InGeAlTe3 (space group P3m1, no. 156) | HSE06 | computed band gap: 0.0 eV